Computed values

With hybrid DFT (HSE06), we obtain for Ga₄InP₄Sb (#44) (ε_biax = -2% in the (001) plane) a longest Sb–neighbour distance in the first coordination sphere of 2.710 Å and a relative change in the (001) interplanar spacing of 1.688 %.